Within r²SCAN, Co₄GaGe₃ (R3, No. 146) is found to have a computed band gap of 0.00 eV.